Simulation summary

At the r²SCAN+rVV10 level, hexagonal WC(10$\bar{1}$0) on top of cubic NiMnSb(100) shows a work of separation of 3.84 J/m², a shortest distance across of 2.00 Å and a contact potential of 1.50 eV. According to r²SCAN+rVV10, Rb₂Pm₂US₆ in C2/m, #12 has a mean Bader charge (Rb) of 0.82 e, a mean Bader charge (Pm) of 1.95 e, a mean Bader charge (U) of 2.14 e and a mean Bader charge (S) of -1.28 e. At the r²SCAN+U level, CsV$_2$F$_6$ in Imma, #74 shows a largest atomic moment of 2.02 μB, a magnetisation of 0.40 T, a size of the spin polarisation at Fermi level of 100 % and a lead of parallel spins over the best other order of 12 meV per magnetic atom. According to r²SCAN+rVV10, Ba$_2$BeP$_2$ in Ibam, #72 (T = 300 K) has a lattice thermal conductivity within one 100 nm grain (a) of 1.9 W/(m K), a lattice thermal conductivity within one 100 nm grain (b) of 1.5 W/(m K) and a lattice thermal conductivity within one 100 nm grain (c) of 3.1 W/(m K). At the r2SCAN level, NiPt6Au in P4/mmm shows a sizes of spin moments (with spin-orbit coupling, Ni) of 1.05 μB. According to r2SCAN, ruarsite (RuAsS) in P21/c has a bulk modulus of 166 GPa. According to HSE06, CaGd$_4$O$_7$ in P$\bar{1}$, #2 has a calculated least direct gap of 5.33 eV and a calculated band gap with spin-orbit coupling of 5.28 eV. At the r²SCAN+rVV10 level, AgCuSbTe3 in P21/m shows an electrons per atom (filled shells, Sb 5p) of 2.9, an electrons per atom (filled shells, Te 5s) of 1.9, a band centre from the Fermi level (filled shells, Te 5s) of -11.30 eV, an electrons per atom (filled shells, Te 5p) of 4.4 and a band centre from the Fermi level (filled shells, Te 5p) of -2.87 eV. At the r2SCAN level, Ba2CaWO6 in Fm-3m shows a shear modulus of 70.8 GPa, a Young's modulus of 179 GPa, a Poisson ratio of 0.26, a density of 6.65 g/cm³, a hydrostatic bulk modulus of 125 GPa and a universal anisotropy index of 0.21. At the r2SCAN level, ZrCuAgZn in F$\bar{4}$3m, #216 shows a colour CIELAB (L*) of 71, a colour CIELAB (a*) of 4, a colour CIELAB (b*) of -3 and a colour CIELAB (C*) of 5. According to r²SCAN with HSE06 band edges, aluminum-site magnesium (MgAl) in Ru$_3$Al$_2$Si$_3$ in P$\bar{1}$, #2 (Wyckoff 2i, x = 0.05, y = 0.64, z = 0.27, growth conditions giving the defect its lowest formation energy) has a formation energy with Fermi level at valence band top (charge 0) of -0.07 eV and a formation energy with Fermi level at valence band top (charge -1) of -0.07 eV. At the r2SCAN level, Zr$_2$Se$_3$ in C2/m, #12 shows a density of 5.99 g/cm³, an energy above competing phases of 12 meV/atom, a cohesive energy of 5.37 eV/atom and a states at Fermi level of 0.50 per eV per atom. According to r2SCAN, In14SnBi in P4/mmm has a shear modulus of 3.3 GPa, a Young's modulus of 9.7 GPa, a Poisson ratio of 0.46, a density of 7.47 g/cm³, a hydrostatic bulk modulus of 40.5 GPa and a universal anisotropy index of 5.5. According to Boltzmann equation in PET-OMat, on a structure that the potential relaxed and DFT didn't, Cr3(PO4)2 in P21/c (temperature: 300) (remark: without scattering by spins) has a mean lattice thermal conductivity at 300 K by the Boltzmann equation in a learned potential of 4.87 W/(m K), a lattice thermal conductivity in its best direction at 300 K by the Boltzmann equation in a learned potential of 6.05 W/(m K), a lattice thermal conductivity in its worst direction at 300 K by the Boltzmann equation in a learned potential of 4.17 W/(m K), a ratio of the best direction's lattice thermal conductivity to the worst's at 300 K by the Boltzmann equation in a learned potential of 1.45, a mean lattice thermal conductivity with one isotope of each element at 300 K by the Boltzmann equation in a learned potential of 4.88 W/(m K) and a lattice thermal conductivity along a at 300 K by the Boltzmann equation in a learned potential of 4.38 W/(m K). At the r²SCAN+rVV10 level, amorphous Zr$_{0.6}$Mg$_{0.4}$O$_{1.6}$ (remark: a learned potential made the glass) shows a mean Born charge (Mg) of 2.14 e, a mean Born charge (O) of -2.40 e and a mean Born charge (Zr) of 4.99 e. According to r²SCAN+rVV10, β-TeO$_3$(01$\bar{1}$2) on top of orthorhombic Si$_2$N$_2$O(110) has a work of separation of 2.77 J/m², a shortest distance across of 1.46 Å and an interface dipole of 2.92 eV.